Simulation summary

Compound, Symmetry, Theory, Transverse speed of sound in a polycrystal [km/s], Elastic Debye temperature [K]
intermetallic AuBi, Cmcm, GGA-PBEsol, 0.811, 93.31
HfScNO2, I212121, GGA-PBEsol, 3.591, 520.9